Calculated properties

compound  space group  system  theory  result
lithium niobate-type MgTiO3(11-20) slab  -  10.1 Å film  HSE  surface electron affinity 3.48 eV
beta-Cu2P2O7  C2/m  -  r2SCAN shifted to the HSE06 gap  n(0) 1.75; ion-clamped dielectric constant 3.08; refractive index at 589 nm 1.79; Δn (long-wavelength limit) 0.190; birefringence at 589 nm 0.219; reciprocal dispersive power 31
trigonal Tl4P2O7  P-3m1  -  r²SCAN  formation energy from the elements -1.79 eV atom⁻¹
YU2O7  R-3m  -  r²SCAN  maximum local magnetic moment 0.80 μB; magnetization 0.09 T